formula & symmetry & method & result \\
\hline
Na₂Ba₆Ru₂V₂O₁₇ & P6₃/mmc & r2SCAN meta-GGA & C11 131 GPa; C12 53.2 GPa; C13 45.5 GPa; C33 167 GPa; C44 34.8 GPa \\
NiHf₂S₄ (nickel hafnium sulfide) & Cm & r2SCAN meta-GGA & C11 123 GPa; C12 30.7 GPa; C13 56.8 GPa; C22 183 GPa; C23 56.5 GPa; C33 135 GPa \\